DFT results

Task: estimate the r2SCAN result for ordered Rb0.5K0.5BH4 (space group R-3m).
Answer: constant-volume heat capacity (Cv, 50 K) 19.8 J/(mol K), constant-volume heat capacity (Cv, 100 K) 39.6 J/(mol K), constant-volume heat capacity (Cv, 200 K) 61.2 J/(mol K), constant-volume heat capacity (Cv, 298 K) 72.0 J/(mol K), constant-volume heat capacity (Cv, 600 K) 99.0 J/(mol K) and constant-volume heat capacity (Cv, 1000 K) 120.6 J/(mol K)

Task: estimate the r2SCAN+U result for MnV2TeO7 (space group P-1).
Answer: constant-volume heat capacity (Cv, 50 K) 30 J/(mol K), constant-volume heat capacity (Cv, 100 K) 84 J/(mol K), constant-volume heat capacity (Cv, 200 K) 162 J/(mol K), constant-volume heat capacity (Cv, 298 K) 205 J/(mol K), constant-volume heat capacity (Cv, 600 K) 252 J/(mol K) and constant-volume heat capacity (Cv, 1000 K) 266 J/(mol K)

Task: estimate the r2SCAN result for Sr7Ru4O19 (strontium ruthenium oxide) (space group C2/m).
Answer: constant-volume heat capacity (Cv, 50 K) 132 J/(mol K), constant-volume heat capacity (Cv, 100 K) 300 J/(mol K), constant-volume heat capacity (Cv, 200 K) 504 J/(mol K), constant-volume heat capacity (Cv, 298 K) 606 J/(mol K), constant-volume heat capacity (Cv, 600 K) 705 J/(mol K) and constant-volume heat capacity (Cv, 1000 K) 732 J/(mol K)

Task: estimate the r2SCAN result for B6 Br1 K3 O10 (space group R3m).
Answer: constant-volume heat capacity (Cv, 50 K) 66 J/(mol K), constant-volume heat capacity (Cv, 100 K) 134 J/(mol K), constant-volume heat capacity (Cv, 200 K) 222 J/(mol K), constant-volume heat capacity (Cv, 298 K) 290 J/(mol K), constant-volume heat capacity (Cv, 600 K) 408 J/(mol K) and constant-volume heat capacity (Cv, 1000 K) 460 J/(mol K)

Task: estimate the r2SCAN+U result for Ba3Co2RuO9 (barium cobalt ruthenium oxide) (space group Cm).
Answer: constant-volume heat capacity (Cv, 50 K) 60 J/(mol K), constant-volume heat capacity (Cv, 100 K) 135 J/(mol K), constant-volume heat capacity (Cv, 200 K) 242 J/(mol K), constant-volume heat capacity (Cv, 298 K) 297 J/(mol K), constant-volume heat capacity (Cv, 600 K) 351 J/(mol K) and constant-volume heat capacity (Cv, 1000 K) 366 J/(mol K)

Task: estimate the r2SCAN result for Li8NbO6 (lithium niobium oxide) (space group P-1).
Answer: constant-volume heat capacity (Cv, 50 K) 15 J/(mol K), constant-volume heat capacity (Cv, 100 K) 74 J/(mol K), constant-volume heat capacity (Cv, 200 K) 196 J/(mol K), constant-volume heat capacity (Cv, 298 K) 268 J/(mol K), constant-volume heat capacity (Cv, 600 K) 342 J/(mol K) and constant-volume heat capacity (Cv, 1000 K) 362 J/(mol K)

Q: What does r2SCAN give for SbO2F (space group C2/c)?
A: The constant-volume heat capacity (Cv, 50 K) is 9.2 J/(mol K), the constant-volume heat capacity (Cv, 100 K) is 30.8 J/(mol K), the constant-volume heat capacity (Cv, 200 K) is 60.8 J/(mol K), the constant-volume heat capacity (Cv, 298 K) is 75.6 J/(mol K), the constant-volume heat capacity (Cv, 600 K) is 92.0 J/(mol K) and the constant-volume heat capacity (Cv, 1000 K) is 96.8 J/(mol K).

Q: What does r2SCAN+rVV10 give for Ba3Ag2Zn2P4 (space group P-3m1)?
A: The constant-volume heat capacity (Cv, 50 K) is 108 J/(mol K), the constant-volume heat capacity (Cv, 100 K) is 191 J/(mol K), the constant-volume heat capacity (Cv, 200 K) is 246 J/(mol K), the constant-volume heat capacity (Cv, 298 K) is 261 J/(mol K), the constant-volume heat capacity (Cv, 600 K) is 271 J/(mol K) and the constant-volume heat capacity (Cv, 1000 K) is 273 J/(mol K).

Q: What does r2SCAN give for Eu1 Ga2 O8 Si2 (space group P-3)?
A: The constant-volume heat capacity (Cv, 50 K) is 47 J/(mol K), the constant-volume heat capacity (Cv, 100 K) is 103 J/(mol K), the constant-volume heat capacity (Cv, 200 K) is 177 J/(mol K), the constant-volume heat capacity (Cv, 298 K) is 224 J/(mol K), the constant-volume heat capacity (Cv, 600 K) is 286 J/(mol K) and the constant-volume heat capacity (Cv, 1000 K) is 309 J/(mol K).

As measured, SnO2 (rutile, P42/mnm) has a heat capacity of 52.95 J/(mol K) (298 K).
Task: estimate the r2SCAN result for alpha-PbO2-type SnO2 (space group Pbcn).
Answer: constant-volume heat capacity (Cv, 50 K) 6.3 J/(mol K), constant-volume heat capacity (Cv, 100 K) 20.1 J/(mol K), constant-volume heat capacity (Cv, 200 K) 42.3 J/(mol K), constant-volume heat capacity (Cv, 298 K) 55.2 J/(mol K), constant-volume heat capacity (Cv, 600 K) 68.7 J/(mol K) and constant-volume heat capacity (Cv, 1000 K) 72.6 J/(mol K)

As measured, Ca2 H2 Mg5 O24 Si8 (C2/m) has a heat capacity of 655.44 J/(mol K) (tremolite, 298 K).
Task: estimate the r2SCAN result for Ca2 H2 Mg5 O24 Si8 (space group C2/m).
Answer: constant-volume heat capacity (Cv, 50 K) 49 J/(mol K), constant-volume heat capacity (Cv, 100 K) 197 J/(mol K), constant-volume heat capacity (Cv, 200 K) 476 J/(mol K), constant-volume heat capacity (Cv, 298 K) 648 J/(mol K), constant-volume heat capacity (Cv, 600 K) 873 J/(mol K) and constant-volume heat capacity (Cv, 1000 K) 955 J/(mol K)

Q: What does r2SCAN+rVV10 give for B2 F8 Mg1 (space group C2/m)?
A: The constant-volume heat capacity (Cv, 50 K) is 42 J/(mol K), the constant-volume heat capacity (Cv, 100 K) is 86 J/(mol K), the constant-volume heat capacity (Cv, 200 K) is 146 J/(mol K), the constant-volume heat capacity (Cv, 298 K) is 185 J/(mol K), the constant-volume heat capacity (Cv, 600 K) is 239 J/(mol K) and the constant-volume heat capacity (Cv, 1000 K) is 260 J/(mol K).

Q: What does r2SCAN give for PbTi3O7 (lead titanium oxide) (space group P2_1/m)?
A: The constant-volume heat capacity (Cv, 50 K) is 33 J/(mol K), the constant-volume heat capacity (Cv, 100 K) is 85 J/(mol K), the constant-volume heat capacity (Cv, 200 K) is 167 J/(mol K), the constant-volume heat capacity (Cv, 298 K) is 210 J/(mol K), the constant-volume heat capacity (Cv, 600 K) is 254 J/(mol K) and the constant-volume heat capacity (Cv, 1000 K) is 267 J/(mol K).

Q: What does r2SCAN give for Tb2SnS5 (terbium tin sulfide) (space group Pbam)?
A: The constant-volume heat capacity (Cv, 50 K) is 48.0 J/(mol K), the constant-volume heat capacity (Cv, 100 K) is 111.2 J/(mol K), the constant-volume heat capacity (Cv, 200 K) is 166.4 J/(mol K), the constant-volume heat capacity (Cv, 298 K) is 183.2 J/(mol K), the constant-volume heat capacity (Cv, 600 K) is 195.2 J/(mol K) and the constant-volume heat capacity (Cv, 1000 K) is 198.4 J/(mol K).

Q: What does r2SCAN give for Cu1 Na1 O4 P1 (space group P2_12_12_1)?
A: The constant-volume heat capacity (Cv, 50 K) is 21.0 J/(mol K), the constant-volume heat capacity (Cv, 100 K) is 56.7 J/(mol K), the constant-volume heat capacity (Cv, 200 K) is 98.7 J/(mol K), the constant-volume heat capacity (Cv, 298 K) is 122.5 J/(mol K), the constant-volume heat capacity (Cv, 600 K) is 154.7 J/(mol K) and the constant-volume heat capacity (Cv, 1000 K) is 166.6 J/(mol K).

Q: What does r2SCAN+rVV10 give for Mg2MnSe3 (magnesium manganese selenide) (space group Imm2)?
A: The constant-volume heat capacity (Cv, 50 K) is 46.2 J/(mol K), the constant-volume heat capacity (Cv, 100 K) is 89.4 J/(mol K), the constant-volume heat capacity (Cv, 200 K) is 127.2 J/(mol K), the constant-volume heat capacity (Cv, 298 K) is 138.6 J/(mol K), the constant-volume heat capacity (Cv, 600 K) is 147.0 J/(mol K) and the constant-volume heat capacity (Cv, 1000 K) is 148.8 J/(mol K).

Task: estimate the r2SCAN result for NaNbS2 (sodium niobium sulfide) (space group P6_3/mmc).
Answer: constant-volume heat capacity (Cv, 50 K) 12.0 J/(mol K), constant-volume heat capacity (Cv, 100 K) 42.0 J/(mol K), constant-volume heat capacity (Cv, 200 K) 76.0 J/(mol K), constant-volume heat capacity (Cv, 298 K) 87.6 J/(mol K), constant-volume heat capacity (Cv, 600 K) 96.4 J/(mol K) and constant-volume heat capacity (Cv, 1000 K) 98.4 J/(mol K)

Task: estimate the r2SCAN result for La4CuO7 (lanthanum copper oxide) (space group C2/m).
Answer: constant-volume heat capacity (Cv, 50 K) 52 J/(mol K), constant-volume heat capacity (Cv, 100 K) 127 J/(mol K), constant-volume heat capacity (Cv, 200 K) 217 J/(mol K), constant-volume heat capacity (Cv, 298 K) 256 J/(mol K), constant-volume heat capacity (Cv, 600 K) 287 J/(mol K) and constant-volume heat capacity (Cv, 1000 K) 295 J/(mol K)

Task: estimate the r2SCAN result for Mn3Ge (manganese germanide) (space group Pmmn).
Answer: constant-volume heat capacity (Cv, 50 K) 22.0 J/(mol K), constant-volume heat capacity (Cv, 100 K) 60.4 J/(mol K), constant-volume heat capacity (Cv, 200 K) 86.8 J/(mol K) and constant-volume heat capacity (Cv, 298 K) 93.6 J/(mol K)

Task: estimate the r2SCAN result for ordered Ba0.8Ca0.2F2 (space group I4/m).
Answer: constant-volume heat capacity (Cv, 50 K) 16.8 J/(mol K), constant-volume heat capacity (Cv, 100 K) 42.0 J/(mol K), constant-volume heat capacity (Cv, 200 K) 63.0 J/(mol K), constant-volume heat capacity (Cv, 298 K) 69.0 J/(mol K), constant-volume heat capacity (Cv, 600 K) 73.2 J/(mol K) and constant-volume heat capacity (Cv, 1000 K) 74.4 J/(mol K)

Q: What does r2SCAN+rVV10 give for LiB2N2H11 (space group P21/c)?
A: The constant-volume heat capacity (Cv, 50 K) is 22 J/(mol K), the constant-volume heat capacity (Cv, 100 K) is 61 J/(mol K), the constant-volume heat capacity (Cv, 200 K) is 110 J/(mol K), the constant-volume heat capacity (Cv, 298 K) is 147 J/(mol K), the constant-volume heat capacity (Cv, 600 K) is 234 J/(mol K) and the constant-volume heat capacity (Cv, 1000 K) is 299 J/(mol K).

Task: estimate the r2SCAN result for Hg-1223 (Ba2Ca2Cu3HgO8).
Answer: constant-volume heat capacity (Cv, 50 K) 75 J/(mol K), constant-volume heat capacity (Cv, 100 K) 178 J/(mol K), constant-volume heat capacity (Cv, 200 K) 293 J/(mol K), constant-volume heat capacity (Cv, 298 K) 339 J/(mol K), constant-volume heat capacity (Cv, 600 K) 382 J/(mol K) and constant-volume heat capacity (Cv, 1000 K) 392 J/(mol K)

Q: What does r2SCAN give for SrScIrO6 (strontium scandium iridium oxide) (space group P312)?
A: The constant-volume heat capacity (Cv, 50 K) is 35.1 J/(mol K), the constant-volume heat capacity (Cv, 100 K) is 78.3 J/(mol K), the constant-volume heat capacity (Cv, 200 K) is 140.4 J/(mol K), the constant-volume heat capacity (Cv, 298 K) is 174.6 J/(mol K), the constant-volume heat capacity (Cv, 600 K) is 208.8 J/(mol K) and the constant-volume heat capacity (Cv, 1000 K) is 218.7 J/(mol K).

Task: estimate the r2SCAN+U result for eveite (Mn2(AsO4)(OH)).
Answer: constant-volume heat capacity (Cv, 50 K) 28.8 J/(mol K), constant-volume heat capacity (Cv, 100 K) 72.0 J/(mol K), constant-volume heat capacity (Cv, 200 K) 128.7 J/(mol K), constant-volume heat capacity (Cv, 298 K) 160.2 J/(mol K), constant-volume heat capacity (Cv, 600 K) 197.1 J/(mol K) and constant-volume heat capacity (Cv, 1000 K) 209.7 J/(mol K)

Q: What does r2SCAN give for Al3 Br1 Ge3 Li4 O12 (space group P-43n)?
A: The constant-volume heat capacity (Cv, 50 K) is 60 J/(mol K), the constant-volume heat capacity (Cv, 100 K) is 156 J/(mol K), the constant-volume heat capacity (Cv, 200 K) is 308 J/(mol K), the constant-volume heat capacity (Cv, 298 K) is 400 J/(mol K), the constant-volume heat capacity (Cv, 600 K) is 515 J/(mol K) and the constant-volume heat capacity (Cv, 1000 K) is 550 J/(mol K).

Task: estimate the r2SCAN result for C15 ZrCo2.
Answer: constant-volume heat capacity (Cv, 50 K) 16.5 J/(mol K), constant-volume heat capacity (Cv, 100 K) 43.8 J/(mol K), constant-volume heat capacity (Cv, 200 K) 64.2 J/(mol K), constant-volume heat capacity (Cv, 298 K) 69.6 J/(mol K), constant-volume heat capacity (Cv, 600 K) 73.5 J/(mol K) and constant-volume heat capacity (Cv, 1000 K) 74.4 J/(mol K)

Q: What does r2SCAN+rVV10 give for H3 O2 (space group C2/c)?
A: The constant-volume heat capacity (Cv, 50 K) is 12.0 J/(mol K), the constant-volume heat capacity (Cv, 100 K) is 25.0 J/(mol K), the constant-volume heat capacity (Cv, 200 K) is 41.0 J/(mol K), the constant-volume heat capacity (Cv, 298 K) is 53.5 J/(mol K), the constant-volume heat capacity (Cv, 600 K) is 77.5 J/(mol K) and the constant-volume heat capacity (Cv, 1000 K) is 94.5 J/(mol K).

Q: What does r2SCAN+rVV10 give for F1 N1 Si1 (space group Pmn2_1)?
A: The constant-volume heat capacity (Cv, 50 K) is 5.1 J/(mol K), the constant-volume heat capacity (Cv, 100 K) is 16.2 J/(mol K), the constant-volume heat capacity (Cv, 200 K) is 33.3 J/(mol K), the constant-volume heat capacity (Cv, 298 K) is 45.0 J/(mol K), the constant-volume heat capacity (Cv, 600 K) is 63.3 J/(mol K) and the constant-volume heat capacity (Cv, 1000 K) is 70.2 J/(mol K).

Task: estimate the r2SCAN+rVV10 result for SrYAgTe3 (strontium yttrium silver telluride) (space group Pnma).
Answer: constant-volume heat capacity (Cv, 50 K) 79.8 J/(mol K), constant-volume heat capacity (Cv, 100 K) 124.2 J/(mol K), constant-volume heat capacity (Cv, 200 K) 142.2 J/(mol K), constant-volume heat capacity (Cv, 298 K) 146.4 J/(mol K), constant-volume heat capacity (Cv, 600 K) 148.8 J/(mol K) and constant-volume heat capacity (Cv, 1000 K) 149.4 J/(mol K)

Q: What does r2SCAN+rVV10 give for RbAu3S2 (space group P-3m1)?
A: The constant-volume heat capacity (Cv, 50 K) is 82.2 J/(mol K), the constant-volume heat capacity (Cv, 100 K) is 107.4 J/(mol K), the constant-volume heat capacity (Cv, 200 K) is 132.6 J/(mol K), the constant-volume heat capacity (Cv, 298 K) is 141.0 J/(mol K), the constant-volume heat capacity (Cv, 600 K) is 147.6 J/(mol K) and the constant-volume heat capacity (Cv, 1000 K) is 148.8 J/(mol K).

Q: What does r2SCAN+rVV10 give for ordered CaTe0.8S0.2 (space group Immm)?
A: The constant-volume heat capacity (Cv, 50 K) is 18.8 J/(mol K), the constant-volume heat capacity (Cv, 100 K) is 36.0 J/(mol K), the constant-volume heat capacity (Cv, 200 K) is 45.6 J/(mol K), the constant-volume heat capacity (Cv, 298 K) is 47.8 J/(mol K), the constant-volume heat capacity (Cv, 600 K) is 49.4 J/(mol K) and the constant-volume heat capacity (Cv, 1000 K) is 49.6 J/(mol K).

Task: estimate the r2SCAN+U result for Ba1 Bi1 La1 Ni1 O6 (space group P1).
Answer: constant-volume heat capacity (Cv, 50 K) 44 J/(mol K), constant-volume heat capacity (Cv, 100 K) 105 J/(mol K), constant-volume heat capacity (Cv, 200 K) 178 J/(mol K), constant-volume heat capacity (Cv, 298 K) 210 J/(mol K), constant-volume heat capacity (Cv, 600 K) 238 J/(mol K) and constant-volume heat capacity (Cv, 1000 K) 245 J/(mol K)